DFT results

Task: estimate the r2SCAN result for a chemically disordered alloy of Gd2.667Y0.333GaO6 (Cmc2_1).
Answer: mean Gd–O NN distance 2.39 Å and mean Y–O NN distance 2.36 Å